Simulation summary

PBEsol predicts that MoW$_{4}$C$_{5}$ [Cm] has a conventional cell volume of 205.8 Å³ and a number of formula units Z of 2. HSE06 gives Ga$_{3}$Co$_{2}$Ni [P4/mmm] a unit-cell volume (6 atoms) of 69.89 Å³. SevenNet-l3i5 (machine-learned potential) predicts that In3Al3As2Sb4 [P3m1] has a unit cell volume (12 atoms) of 373.1 Å³ and a volume per atom of 31.09 Å³. MS-PBEl gives V2CO [P63/mmc] a conventional cell volume (8 atoms) of 73.90 Å³. PET-OMat-S (machine-learned potential) predicts that NiCoRuGe$_{6}$ [Imm2] has a unit cell volume (Z = 2) of 288.8 Å³. WC gives BiTi$_{2}$LaO$_{6}$ [R32] a cell volume (hexagonal axes) of 361.3 Å³, a number of atoms in the cell of 30 and a volume per atom of 12.04 Å³. PBE predicts that YbBaPBr [R3m] has a unit-cell volume (hexagonal axes) of 385.7 Å³ and a number of atoms in the cell of 12. LAK gives NbAs [I41md] a volume of the conventional unit cell (8 atoms) of 146.4 Å³. HSE06 gives cubic perovskite strontium metasilicate a volume of the conventional unit cell (Z = 1) of 48.74 Å³ and a volume per atom of 9.747 Å³. PBEsol predicts that YRbS$_{2}$ [R$\bar{3}$m] has a cell volume (hexagonal axes, 12 atoms) of 316.6 Å³. rVV10 gives C$_{4}$H$_{6}$N$_{2}$S$_{2}$Ge [Pmmn] a unit cell volume (30 atoms) of 390.5 Å³. MACE-MPA-0 (machine-learned potential) predicts that silver metaniobate (AgNbO$_{3}$) [R3c] has a volume of the unit cell (hexagonal axes, 30 atoms) of 385.8 Å³. r2SCAN+D3(BJ) predicts that HgCdCl$_{4}$ [C2/m] has a volume of the conventional unit cell of 303.0 Å³ and a number of formula units Z of 2. LDA predicts that CoNi2Sb8 [P-1] has a unit cell volume of 236.6 Å³, a number of formula units Z of 1 and a volume per atom of 21.51 Å³. r2SCAN predicts that U$_{5}$CS$_{3}$ [P6$_{3}$/mcm] has a conventional cell volume of 348.8 Å³ and a number of atoms in the cell of 18. PBEsol gives AuOF [C2/m] a cell volume V (12 atoms) of 184.6 Å³ and a volume per atom of 15.38 Å³. LDA gives HfNbV₂O₈ [P2/m, No. 10] a unit cell volume (Z = 1) of 128.2 Å³ and a volume per atom of 10.68 Å³. PBEsol gives orthorhombic indium(II) sulfide [Pnnm] a cell volume of 184.8 Å³ and a number of formula units Z of 4. r2SCAN gives La4Cu3RhO12 [P21/c] a volume of the conventional unit cell of 476.4 Å³ and a number of atoms in the cell of 40. PET-MAD-S 1.6 (machine-learned potential) predicts that Sc$_{2}$GeS [R$\bar{3}$m] has a unit cell volume (hexagonal axes) of 233.9 Å³, a number of atoms in the cell of 12 and a volume per atom of 19.49 Å³. r2SCAN+D3(BJ) predicts that WSeTe [Pnma] has a unit cell volume (12 atoms) of 280.1 Å³. SevenNet-0 (machine-learned potential) predicts that Ba2H3I [P-3m1] has a unit cell volume (6 atoms) of 145.2 Å³. r2SCAN predicts that InAuCa [Pnma] has a unit cell volume (Z = 4) of 286.8 Å³ and a volume per atom of 23.90 Å³. r2SCAN predicts that Ba2CoTeO6 [I4/mmm] has a unit cell volume of 270.2 Å³, a number of formula units Z of 2 and a volume per atom of 13.51 Å³. r2SCAN predicts that Ta$_{2}$Ce$_{3}$N$_{6}$ [I4/mmm] has a unit cell volume of 322.1 Å³ and a number of formula units Z of 2. optPBE-vdW predicts that LaMg$_{3}$ [I4/mmm] has a cell volume V (Z = 4) of 437.9 Å³. r2SCAN gives Sn$_{4}$La$_{2}$Ca$_{3}$ [P2$_{1}$/c] a unit cell volume (Z = 2) of 563.6 Å³ and a volume per atom of 31.31 Å³. r2SCAN predicts that Sn$_{3}$Ge [P$\bar{4}$m2] has a unit cell volume of 128.2 Å³ and a number of atoms in the cell of 4. r2SCAN gives CoVGe [Pnma] a unit cell volume of 150.9 Å³ and a number of atoms in the cell of 12. PBEsol gives Mn$_{4}$W$_{2}$TaB$_{4}$ [I4/mmm] a unit cell volume (Z = 2) of 223.5 Å³. r2SCAN gives Ga$_{3}$PdMg$_{3}$Si$_{2}$ [P$\bar{6}$2m] a cell volume V of 153.6 Å³ and a number of atoms in the cell of 9. r2SCAN predicts that NaCaNb3W3O18 [P-3m1] has a unit cell volume (26 atoms) of 351.0 Å³.